DFT results

[r2SCAN meta-GGA] KTl3Cr2V2Cl10F2 (P1): formation energy = -1.7 eV/atom